First-principles data

Within r2SCAN, Cu2HgSiSe4 in Pmn21 is found to have a Frohlich coupling (hole) of 0.60 and a Frohlich coupling (electron) of 0.25.
Al1 P1 S1 Zn1 in R3m, rhombohedral was studied in r2SCAN, where its Frohlich coupling (hole) equals 0.69 and its Frohlich coupling (electron) equals 0.54.